{"formula": "Ga2Te3", "sg": "I41md", "xc": "r2SCAN + spin-orbit coupling", "remark": "The undoped crystal's own electrons and holes change the coefficient by 10 μV/K or more up to 10¹⁸ per cm³ at 900 K, and the second set's often at heavier doping and lower temperature too. Those values hang on the gap, and on giving electrons and holes the same relaxation time. r2SCAN usually makes a gap too narrow. HSE06 gives these bands a gap of 1.41 eV", "intrinsic carrier concentration at 600 K [cm⁻³]": 2.2e+15, "intrinsic carrier concentration at 900 K [cm⁻³]": 1.5e+17}
{"formula": "NiDy2As2", "sg": "P63/mmc", "xc": "HSE", "intrinsic carrier concentration at 300 K [cm⁻³]": 6.8e+20, "intrinsic carrier concentration at 600 K [cm⁻³]": 7.5e+20, "intrinsic carrier concentration at 900 K [cm⁻³]": 8.3e+20}
{"formula": "SnHgCa", "sg": "P63mc", "xc": "HSE06 + spin-orbit coupling", "intrinsic carrier concentration at 300 K [cm⁻³]": 1.7e+20, "intrinsic carrier concentration at 600 K [cm⁻³]": 2e+20, "intrinsic carrier concentration at 900 K [cm⁻³]": 2.5e+20}
{"formula": "PdPb2Br6", "sg": "P21/c", "xc": "r2SCAN + spin-orbit coupling", "remark": "The undoped crystal's own electrons and holes change the coefficient by 10 μV/K or more up to 10¹⁸ per cm³ at 900 K, and the second set's often at heavier doping and lower temperature too. Those values hang on the gap, and on giving electrons and holes the same relaxation time. r2SCAN usually makes a gap too narrow. HSE06 gives these bands a gap of 2.34 eV", "intrinsic carrier concentration at 600 K [cm⁻³]": 2.8e+15, "intrinsic carrier concentration at 900 K [cm⁻³]": 3.3e+17}
{"formula": "tiemannite (mercury(II) selenide)", "xc": "HSE06 + spin-orbit coupling", "intrinsic carrier concentration at 300 K [cm⁻³]": 1.3e+18, "intrinsic carrier concentration at 600 K [cm⁻³]": 4.4e+18, "intrinsic carrier concentration at 900 K [cm⁻³]": 9.5e+18}
{"formula": "Rb3OBr", "sg": "Pm-3m", "xc": "r2SCAN + spin-orbit coupling", "remark": "The undoped crystal's own electrons and holes change the coefficient by 10 μV/K or more up to 10¹⁸ per cm³ at 600 K and up to 10¹⁹ at 900 K, and the second set's often at heavier doping and lower temperature too. Those values, of which some even have their sign reversed, hang on the gap, and on giving electrons and holes the same relaxation time. r2SCAN usually makes a gap too narrow. HSE06 gives these bands a gap of 1.61 eV", "intrinsic carrier concentration at 600 K [cm⁻³]": 3.9e+16, "intrinsic carrier concentration at 900 K [cm⁻³]": 1.1e+18}
{"formula": "ordered AlSb0.25As0.75", "sg": "P-43m", "xc": "HSE06 + spin-orbit coupling", "intrinsic carrier concentration at 600 K [cm⁻³]": 1.7e+14, "intrinsic carrier concentration at 900 K [cm⁻³]": 1.7e+16}
{"formula": "Ge2TeS2", "sg": "Cc", "xc": "HSE06 + spin-orbit coupling", "intrinsic carrier concentration at 900 K [cm⁻³]": 2.7e+15}
{"formula": "Sr6Si2NF", "sg": "Fm-3m", "xc": "HSE06 + spin-orbit coupling", "intrinsic carrier concentration at 300 K [cm⁻³]": 2.5e+15, "intrinsic carrier concentration at 600 K [cm⁻³]": 3.8e+17, "intrinsic carrier concentration at 900 K [cm⁻³]": 2.9e+18}
{"formula": "Sr2BaAs4", "sg": "Fdd2", "xc": "r2SCAN + spin-orbit coupling", "remark": "The undoped crystal's own electrons and holes change the coefficient by 10 μV/K or more up to 10¹⁸ per cm³ at 600 K and up to 10¹⁹ at 900 K, and the second set's often at heavier doping and lower temperature too. Those values, of which some even have their sign reversed, hang on the gap, and on giving electrons and holes the same relaxation time. r2SCAN usually makes a gap too narrow. HSE06 gives these bands a gap of 1.11 eV", "intrinsic carrier concentration at 600 K [cm⁻³]": 7.3e+16, "intrinsic carrier concentration at 900 K [cm⁻³]": 2e+18}
{"formula": "Sn2ZnCdCu4S8", "sg": "P-42m", "xc": "HSE06 + spin-orbit coupling", "intrinsic carrier concentration at 600 K [cm⁻³]": 5.4e+14, "intrinsic carrier concentration at 900 K [cm⁻³]": 4.4e+16}
{"formula": "YbPo", "sg": "Fm-3m", "xc": "HSE06 + spin-orbit coupling", "intrinsic carrier concentration at 900 K [cm⁻³]": 3.2e+18}